First-principles data

| Compound | Symmetry | Functional | Remark | Total spin moment [μB/formula unit] |
|---|---|---|---|---|
| FePt3B2 | No. 42 | r2SCAN meta-GGA | another spin order may be lower | 3.05 |
| Mn2NbV3O12 | C2/m | r2SCAN+U | - | 10.00 |
| ZnFe3O(PO4)3 | No. 11 | r2SCAN+U | - | 5.0 |
| HfCoAs | No. 62 | DFT (PBEsol) | - | 0.00 |
| calcium manganite (CaMnO3) | No. 140 | RPBE | - | 0.00 |
| SrNdAlGeO6 | No. 84 | r2SCAN meta-GGA | 4f moments left out | 0.00 |
| Rb2Yb5Si12 | No. 71 | r2SCAN+rVV10 | - | 0.00 |
| HNiOCl | No. 160 | HSE06 hybrid DFT | other calculations of this phase find no net moment | 2.0 |
| MnNi5 | No. 10 | DFT (PBEsol) | - | 5.83 |
| MnFeNi6 | No. 65 | RPBE | another spin order may be lower | 9.97 |
| ScAg4 | No. 87 | r2SCAN meta-GGA | - | 0.00 |
| Hf2TaMn9 | No. 166 | r2SCAN meta-GGA | - | 0.00 |